Simulation summary

## ZnCdAl [P4mm]
PET-OMat-S (machine-learned potential) results
volume of the conventional unit cell: 57.70 Å³
number of atoms in the cell: 3

## Ca2Ti2As2OCl2 [I4/mmm]
DFT-PBEsol results
unit cell volume (Z = 2): 334.2 Å³

## In2B5N6P [R3m]
PET-MAD-S 1.6 (machine-learned potential) results
unit cell volume (hexagonal axes): 387.6 Å³
number of formula units Z: 3
volume per atom: 9.230 Å³

## Rb4CdO3 [Cc]
DFT (r2SCAN) results
volume of the conventional unit cell (32 atoms): 801.9 Å³
volume per atom: 25.06 Å³

## H [P6_3/mmc]
rVV10 results
remark: doubtful: two programs disagree under rVV10
volume of the conventional unit cell: 43.77 Å³
number of atoms in the cell: 4
volume per atom: 10.94 Å³

## ordered Zr0.5Ti0.5O2 [Cm]
DFT (r2SCAN) results
unit cell volume: 321.8 Å³
number of atoms in the cell: 24
volume per atom: 13.41 Å³

## Ir3RuSe8 [R-3]
DFT-PBEsol results
cell volume (hexagonal axes): 641.7 Å³
number of atoms in the cell: 36
volume per atom: 17.83 Å³

## CoNi3Ge4 [R3]
MACE-MPA-0 (machine-learned potential) results
conventional cell volume (hexagonal axes, Z = 3): 306.1 Å³

## ordered Mg0.5Hg0.5Se0.5Te0.5 [R3m]
DFT (r2SCAN) results
cell volume V (hexagonal axes): 371.7 Å³
number of atoms in the cell: 12

## K4Mn2SnAs4 [I-42m]
r²SCAN+rVV10 results
cell volume V (Z = 2): 614.2 Å³

## ZrGe3Si2N8 [R-3m]
PET-OMat-S (machine-learned potential) results
unit-cell volume (hexagonal axes): 432.7 Å³
number of atoms in the cell: 42

## Ba2ZnNAs [P2_1/m]
DFT-PBEsol results
volume of the conventional unit cell: 252.1 Å³
number of formula units Z: 2

## HgSe [R3m]
hybrid DFT (HSE06) results
unit cell volume (hexagonal axes, Z = 18): 1062 Å³
volume per atom: 29.49 Å³

## MgAu5As [P4/mmm]
DFT-PBEsol results
unit-cell volume: 126.9 Å³
number of formula units Z: 1

## Hf2ZrCoCu2Al3 [Amm2]
PET-OMat-S (machine-learned potential) results
volume of the unit cell (Z = 2): 290.3 Å³

## Cr3Al4 [I4/mmm]
DFT-PBEsol results
unit-cell volume: 185.1 Å³
number of formula units Z: 2
volume per atom: 13.22 Å³

## RuPtRh2Al8 [C2/m]
PET-OMat-S (machine-learned potential) results
volume of the unit cell (Z = 2): 413.0 Å³

## BaGe2F [P4/nmm]
r²SCAN+rVV10 results
cell volume (8 atoms): 176.7 Å³

## MnAl2Si [P63/mmc]
DFT (r2SCAN) results
volume of the unit cell: 109.0 Å³
number of atoms in the cell: 8

## Cs2PbMnF6 [Fm-3m]
r²SCANh results
unit cell volume: 756.0 Å³
number of formula units Z: 4

## InGaO3 [I4/mcm]
DFT (r2SCAN) results
unit cell volume (20 atoms): 216.1 Å³

## CrIr3 [P63/mmc]
DFT (r2SCAN) results
volume of the conventional unit cell (8 atoms): 109.4 Å³

## CaSiTeO6 [P-6c2]
MACE-MPA-0 (machine-learned potential) results
unit cell volume: 223.8 Å³
number of atoms in the cell: 18

## BaRh2 [Fd-3m]
DFT (r2SCAN) results
conventional cell volume: 496.3 Å³
number of formula units Z: 8
volume per atom: 20.68 Å³

## Ru3Ga2B2 [Cmmm]
DFT-PBEsol results
unit-cell volume: 157.0 Å³
number of atoms in the cell: 14

## AgZn2GaS4 [Aem2]
DFT-PBEsol results
unit-cell volume: 643.7 Å³
number of formula units Z: 4

## MoMnB2 [Amm2]
DFT (r2SCAN) results
volume of the conventional unit cell (8 atoms): 76.56 Å³

## MgNbCo2 [P4/mmm]
HSEsol results
conventional cell volume (Z = 1): 58.75 Å³

## ZrTiTe4 [C2/m]
r²SCAN+rVV10 results
conventional cell volume: 349.8 Å³
number of formula units Z: 2

## Y4SbTe3 [P-3m1]
DFT (r2SCAN) results
unit cell volume (Z = 1): 237.2 Å³

## ordered SnS1.5Se0.5 [Pm]
DFT (LDA) results
conventional cell volume: 133.6 Å³
number of atoms in the cell: 6

## antiperovskite La3InN [Pm-3m]
DFT (r2SCAN) results
unit cell volume (Z = 1): 135.8 Å³
volume per atom: 27.16 Å³